[r2SCAN+D3(BJ)-ATM] VPd5Si (P4/mmm): near-Fermi-level density of states (DOS, window half-width ≈ 0.2 eV) = 0.325 states/eV per atom, spin polarization ratio near the Fermi energy = 57.21 %, maximum site-projected spin moment = 1.747 Bohr magnetons